{"compound": "monoclinic Cu2CdSiTeSe3", "space_group": "Cm", "method": "DFT-HSE06", "cell volume per atom [Å^3/atom]": 24.1}
{"compound": "monoclinic La2V2Ge3", "space_group": "C2/m", "method": "DFT-r2SCAN", "cell volume per atom [Å^3/atom]": 22.4}
{"compound": "tetragonal Sc5PdAg4", "space_group": "P4/mmm", "method": "DFT-r2SCAN", "cell volume per atom [Å^3/atom]": 19.5}
{"compound": "tetragonal ScRu2Si", "space_group": "P4/mmm", "method": "DFT-r2SCAN", "cell volume per atom [Å^3/atom]": 14.0}
{"compound": "orthorhombic Sr3RhZn2", "space_group": "Pnma", "method": "DFT-r2SCAN", "cell volume per atom [Å^3/atom]": 30.1}
{"compound": "SrSnN2", "space_group": "I-42d", "method": "DFT-r2SCAN", "cell volume per atom [Å^3/atom]": 17.0}
{"compound": "orthorhombic Ti2NbN3", "space_group": "Immm", "system": "-2% biaxial strain in the (010) plane", "method": "PET-MAD-S 1.6 (machine-learned potential)", "cell volume per atom [Å^3/atom]": 9.6}
{"compound": "monoclinic Cs2CaSnO4", "space_group": "P2/m", "method": "DFT-r2SCAN", "cell volume per atom [Å^3/atom]": 17.6}
{"compound": "monoclinic Ti2CuGa3", "space_group": "Cm", "method": "DFT-r2SCAN", "cell volume per atom [Å^3/atom]": 14.9}
{"compound": "orthorhombic Fr2CsRbPt2H4", "space_group": "Amm2", "method": "DFT-PBEsol", "cell volume per atom [Å^3/atom]": 24.9}
{"compound": "trigonal MgZnO2", "space_group": "P3m1", "system": "+3% uniaxial strain along [0001]", "method": "vdW-DF-cx", "cell volume per atom [Å^3/atom]": 12.2}
{"compound": "TaRuCoPt", "space_group": "Pmmm", "method": "DFT-PBEsol", "cell volume per atom [Å^3/atom]": 13.7}